First-principles data

Ba3Ca2LaSi3 in Pmmn was studied in DFT (PBE), where its cell volume per atom equals 34.3 Å³ per atom.

ordered Si0.5Sn0.5 in No. 44 was studied in r2SCAN meta-GGA, where its cell volume per atom equals 28.6 Å³ per atom.